Calculated properties

[r2SCAN] La4IrSi (P21/m): net spin magnetisation including spin-orbit coupling = 0.60 μB per formula unit
[r2SCAN] Cd3PI3 (Pm): wavenumber of the lowest-lying optical phonon at the Brillouin zone centre (negative if imaginary) = 23.85 cm⁻¹, ⟨ε∞⟩ = 5.078, directionally averaged long-wavelength refractive index = 2.253
[r2SCAN with HSE06's shift] a-Si0.795C0.148N0.057:H (12 at.% H, density 2.350 g/cm³) (remark: a learned potential made the glass; this method failed a lab check: refractive index): n at 633 nm = 3.559
[r2SCAN with HSE06 band edges] SrLaInO4 (Pca21), N incorporated on the O sublattice (NO), 4a (0.03, 0.95, 0.69) (remark: further charges may be stable): full width at half maximum of the emission band at 300 K for electron capture at charge 0 = 0.60 eV